compound  method  remark  result
cubic TiIr3 (110) on top of monoclinic ZrSe3 (001)  r2SCAN+rVV10  this method failed a lab check: work of separation  ideal work of separation (W_sep) 2.43 J/m²
bcc Nb (100) on top of cubic YPd3 (100), coincidence cell 3  r2SCAN+rVV10  -  ideal work of separation (W_sep) 4.49 J/m²; closest atomic contact across the interface 2.53 Å; ΔΦ (Nb relative to YPd3) -0.915 eV